Calculated properties

According to MS1, Pt2CoIn in No. 123 has a unit cell volume of 61.10 Å³ and a number of formula units Z of 1.

At the PBEsol level, ZrNbC2 in No. 166 shows a cell volume (hexagonal axes) of 141.5 Å³, a number of atoms in the cell of 12 and a volume per atom of 11.79 Å³.

According to PET-OMAD-S (machine-learned potential), VTaC2 in No. 123 has a unit cell volume of 39.96 Å³ and a number of atoms in the cell of 4.

At the PBEsol level, yttrium orthoaluminate (YAlO3) in No. 26 shows a volume of the unit cell of 108.5 Å³ and a number of atoms in the cell of 10.

At the r²SCAN+D4 level, spinel cobalt chromite in No. 227 shows a unit cell volume (Z = 8) of 570.1 Å³ and a volume per atom of 10.18 Å³.

At the r²SCAN+rVV10 level, CsAgMgS2 in No. 67 shows a unit cell volume of 534.8 Å³ and a number of formula units Z of 4.

According to r²SCAN+rVV10, Po2Se3 in C2/m has a volume of the unit cell of 574.0 Å³ and a number of formula units Z of 4.

At the r2SCAN level, Ti2TaCo3 in No. 123 shows a unit-cell volume (Z = 1) of 82.32 Å³ and a volume per atom of 13.72 Å³.

At the PET-OMat-S (machine-learned potential) level, Zr2ScFe3Pt6 in No. 12 shows a unit-cell volume of 374.2 Å³ and a number of formula units Z of 2.

At the r²SCAN+rVV10 level, Rb3NbSe2S2 in No. 42 shows a unit cell volume of 1074 Å³ and a number of formula units Z of 4.

At the GAM level, AgHg2InSe4 in C2 shows a cell volume V (16 atoms) of 509.8 Å³.

According to PBEsol, Mo5Cu2 in No. 12 has a volume of the unit cell of 202.4 Å³, a number of atoms in the cell of 14 and a volume per atom of 14.45 Å³.

According to PET-MAD-S 1.6 (machine-learned potential), GaAl5As6 in Pmm2 has a unit-cell volume of 274.9 Å³, a number of formula units Z of 1 and a volume per atom of 22.91 Å³.

At the optB88-vdW level, TaVH in No. 8 shows a unit cell volume (6 atoms) of 68.13 Å³ and a volume per atom of 11.36 Å³.

At the r2SCAN level, NaZnAl2N3 in No. 30 shows a unit cell volume of 481.3 Å³ and a number of atoms in the cell of 42.

According to r²SCAN+D3(BJ), WTiS3Te in No. 156 has a volume of the conventional unit cell of 120.7 Å³ and a number of atoms in the cell of 6.